DFT (r2SCAN) run on melt-quenched amorphous Al2O3-Na2O-ZrO2 (molar ratio 46.6:22.9:30.5) (remark: a learned potential made the glass) finished: ε(0) = 8.940
DFT (r2SCAN) run on melt-quenched amorphous ZnO-Ga2O3-SiO2 (molar ratio 69:19:11.9) (remark: a learned potential made the glass) finished: ε(0) = 10.625
DFT (r2SCAN) run on melt-quenched amorphous ZnO-SnO2-Ga2O3 (molar ratio 81.2:14.6:4.2) (remark: a learned potential made the glass) finished: ε(0) = 14.1
DFT (r2SCAN) run on amorphous Si92Na8 oxide (remark: a learned potential made the glass) finished: ε(0) = 4.302
DFT (r2SCAN) run on melt-quenched amorphous Si0.55La0.35Al0.1ON0.52 (remark: a learned potential made the glass) finished: ε(0) = 13.550
DFT (r2SCAN) run on melt-quenched amorphous SiO2-SrO-GeO2 (molar ratio 61:21:18) (remark: a learned potential made the glass) finished: ε(0) = 6.335
DFT (r2SCAN) run on melt-quenched amorphous Al2O3-Nb2O5 (molar ratio 59:41) (remark: a learned potential made the glass) finished: ε(0) = 13.553
DFT (r2SCAN) run on melt-quenched amorphous TiO2-ZnO-BaO-Ta2O5 (molar ratio 47.1:32.5:15.7:4.7) (remark: a learned potential made the glass) finished: ε(0) = 19.4
DFT (r2SCAN) run on melt-quenched amorphous HfO2-Sc2O3 (molar ratio 69.3:30.7) (remark: a learned potential made the glass) finished: ε(0) = 19.856
DFT (r2SCAN) run on melt-quenched amorphous Se75Ge13S12 (remark: a learned potential made the glass) finished: ε(0) = 7.32
DFT (r2SCAN) run on melt-quenched amorphous HfO2-ZrO2 (35 mol% ZrO2, balance HfO2) (remark: a learned potential made the glass) finished: ε(0) = 20.549
DFT (r2SCAN) run on melt-quenched amorphous Nb2O5-TiO2 (molar ratio 65.3:34.7) (remark: a learned potential made the glass) finished: ε(0) = 26.095